Calculated properties

Sn2Ge3Se2Te3 (C2/m) | PET-OMAD-S (machine-learned potential) | volume of the conventional unit cell 519.1 Å³ | number of formula units Z 2
B4Mn3Pt (Pmmm) | r2SCAN | cell volume V (Z = 1) 76.08 Å³